DFT results

At the PET-MAD-S 1.6 (machine-learned potential) level, hcp Cd (P63/mmc) shows a unit cell volume of 44.54 Å³, a number of atoms in the cell of 2 and a volume per atom of 22.27 Å³. At the r2SCAN+rVV10 level, K3USn2S6 (C2/m) shows a unit cell volume (Z = 2) of 637.0 Å³ and a volume per atom of 26.54 Å³. At the PET-MAD-S 1.6 (machine-learned potential) level, Zr$_2$AgAl (P4/mmm) shows a unit cell volume of 77.61 Å³ and a number of formula units Z of 1. At the r²SCAN level, Tb2PBr2 (P-3m1) shows a unit cell volume (5 atoms) of 141.1 Å³. According to r²SCAN, Sn$_3$Si (P$\bar{1}$) has a unit cell volume of 2503 Å³, a number of atoms in the cell of 80 and a volume per atom of 31.29 Å³. According to r²SCAN, CuSi$_2$P$_3$ (Imm2) has a unit cell volume (Z = 2) of 214.0 Å³. At the r²SCAN level, TiBrCl (C2/m) shows a unit cell volume (Z = 4) of 285.8 Å³. At the r²SCAN level, CrFeNi$_2$ (P4/mmm) shows a unit cell volume of 45.68 Å³ and a number of formula units Z of 1. According to PBEsol, D022 NbPd$_3$ has a unit cell volume (Z = 2) of 119.7 Å³. According to r2SCAN+D3(BJ), silicon(IV) selenide (P2$_1$/c) has a unit cell volume (24 atoms) of 650.1 Å³. According to r2SCAN+rVV10, fluoborite (Mg$_3$(BO$_3$)F$_3$) has a unit cell volume of 205.8 Å³ and a number of atoms in the cell of 20. At the PBEsol level, Zr$_2$TiVN$_4$ (I4/mmm) (remark: not the ground state) shows a unit cell volume (Z = 2) of 169.0 Å³. At the r²SCAN level, Ba$_2$MnAlN$_3$ (P$\bar{1}$) shows a unit cell volume (14 atoms) of 239.1 Å³. At the PBEsol level, Ti$_4$TaCrGe$_4$ (P3m1) shows a unit cell volume (10 atoms) of 176.3 Å³. According to LDA, AuGaSe$_2$O$_8$ (C2/m) has a unit cell volume of 342.5 Å³ and a number of atoms in the cell of 24. At the PET-OMat-S (machine-learned potential) level, Fe$_3$Co$_5$ (Pmm2) shows a unit cell volume (8 atoms) of 80.14 Å³. At the PET-MAD-S 1.6 (machine-learned potential) level, SrCa$_2$PbTeSe$_3$ (Pm) shows a unit cell volume of 237.9 Å³ and a number of atoms in the cell of 8. At the r2SCAN+rVV10 level, La$_3$ZnO (Imma) shows a unit cell volume (20 atoms) of 497.0 Å³. According to PET-OMat-S (machine-learned potential), cubic antiperovskite potassium auride oxide has a unit cell volume of 150.5 Å³ and a number of atoms in the cell of 5. At the MACE-MPA-0 (machine-learned potential) level, Pb$_2$LaNbS$_3$O$_3$ (Pmm2) shows a unit cell volume (Z = 1) of 245.3 Å³. According to r2SCAN+rVV10, Na$_2$Mn$_3$O$_4$ (C2/m) has a unit cell volume of 469.4 Å³, a number of formula units Z of 4 and a volume per atom of 13.04 Å³. At the MACE-MPA-0 (machine-learned potential) level, Ta5MoIr6 (Pm) shows a unit cell volume (Z = 1) of 191.3 Å³ and a volume per atom of 15.94 Å³. At the r²SCAN level, Zn$_5$Ga (Amm2) shows a unit cell volume of 182.4 Å³ and a number of atoms in the cell of 12. According to rev-vdW-DF2, alpha-AgGaO2 (R-3m) has a unit cell volume (hexagonal axes) of 146.8 Å³ and a number of formula units Z of 3.